r2SCAN predicts that ThHfAs [I4/mmm] has a conventional cell volume (Z = 4) of 283.8 Å³. r2SCAN+D3(BJ) gives hexagonal WSeTe [P63mc, No. 186] a conventional cell volume (Z = 2) of 136.9 Å³. PET-OMat-S (machine-learned potential) predicts that tetragonal Al2BeSiN4 [I-42m, No. 121] has a conventional cell volume (16 atoms) of 153.4 Å³ and a volume per atom of 9.588 Å³. r2SCAN+rVV10 gives orthorhombic PbSiC2 [Pmm2, No. 25] a conventional cell volume (4 atoms) of 62.70 Å³. PET-OMat-S (machine-learned potential) gives tetragonal Ag-Cu compound Ag2Cu5 [I4/mmm, No. 139] a conventional cell volume of 189.5 Å³ and a number of formula units Z of 2. r2SCAN predicts that rhombohedral gallium nitride Ga2N [R-3m, No. 166] has a conventional cell volume (hexagonal axes) of 255.4 Å³, a number of atoms in the cell of 18 and a volume per atom of 14.19 Å³. LDA gives hexagonal zirconium arsenide ZrAs [P63mc, No. 186] a conventional cell volume of 100.8 Å³ and a number of atoms in the cell of 4. r2SCAN gives orthorhombic cesium plutonium oxide Cs4Pu3O10 [Amm2, No. 38] a conventional cell volume of 1258 Å³ and a number of formula units Z of 4. r2SCAN gives cubic Ti-Ta-Mo-Al compound TiTaMoAl [F-43m, No. 216] a conventional cell volume of 261.0 Å³ and a number of atoms in the cell of 16. PET-OMat-S (machine-learned potential) predicts that MnPbO3 [R-3] has a conventional cell volume (hexagonal axes, 30 atoms) of 541.1 Å³. r2SCAN predicts that rhombohedral sodium gold sulfide Na3AuS2 [R32, No. 155] has a conventional cell volume (hexagonal axes, 18 atoms) of 530.2 Å³. PET-OMAD-S (machine-learned potential) predicts that orthorhombic zinc mercury sulfide ZnHgS2 [Pmn21, No. 31] has a conventional cell volume of 185.4 Å³, a number of formula units Z of 2 and a volume per atom of 23.17 Å³. r2SCAN predicts that orthorhombic Hf-Ru-Cu compound Hf4Ru3Cu [Pmmm, No. 47] has a conventional cell volume of 134.8 Å³ and a number of atoms in the cell of 8. r2SCAN predicts that orthorhombic Nb-Rh compound NbRh [Pmma, No. 51] has a conventional cell volume (12 atoms) of 187.7 Å³. PBEsol predicts that triclinic ordered Hf0.25Zr0.75O2 [P1, No. 1] has a conventional cell volume of 134.0 Å³ and a number of atoms in the cell of 12. HSE06 gives rhombohedral Ir-Mg compound Ir3Mg4 [R-3m, No. 166] (remark: doubtful: it relaxed to a cell whose proportions differ from the given one's by over 8%) a conventional cell volume (hexagonal axes) of 351.8 Å³ and a number of formula units Z of 3. PET-OMat-S (machine-learned potential) predicts that cubic sodium potassium selenide NaKSe [F-43m, No. 216] has a conventional cell volume of 398.5 Å³ and a number of formula units Z of 4. r2SCAN gives cubic Au6BSn2 [Fm-3m, No. 225] a conventional cell volume (Z = 4) of 662.5 Å³ and a volume per atom of 18.40 Å³. GFN1-xTB (tight binding) gives orthorhombic ordered W0.75Mo0.25Se2 [Pmm2, No. 25] a conventional cell volume of 228.5 Å³ and a number of atoms in the cell of 12. LAK predicts that orthorhombic zirconium iodide ZrI3 [Pmmn, No. 59] has a conventional cell volume (Z = 4) of 665.0 Å³. r2SCAN+D3(BJ)-ATM gives hexagonal Ta-Zr compound TaZr2 [P6/mmm, No. 191] a conventional cell volume (3 atoms) of 61.94 Å³ and a volume per atom of 20.65 Å³. PBE gives orthorhombic Al2InNAs2 [Imm2, No. 44] a conventional cell volume of 242.8 Å³ and a number of formula units Z of 2. SevenNet-l3i5 (machine-learned potential) gives tetragonal Nb4KO5F [P4/mmm, No. 123] a conventional cell volume of 150.9 Å³, a number of atoms in the cell of 11 and a volume per atom of 13.72 Å³. PBEsol gives tetragonal silver aluminum selenide AgAlSe2 [P42/m, No. 84] a conventional cell volume of 224.6 Å³ and a number of formula units Z of 2.